r2SCAN gives Sc2Ir2Zn in C2/c, monoclinic a mean interband ε2 from 800 to 2500 nm of 32. r2SCAN gives FePt2 in Immm, orthorhombic a mean interband ε2 from 800 to 2500 nm of 35. r2SCAN gives Y3GeSe2 in Immm, orthorhombic a mean interband ε2 from 800 to 2500 nm of 2.0. r2SCAN gives Sc4Au2ZnGa in R-3m, rhombohedral a mean interband ε2 from 800 to 2500 nm of 11.